Calculated properties

B2PAs [R3m, rhombohedral] by GW (G₀W₀@PBEsol) -> calculated band gap 1.7 eV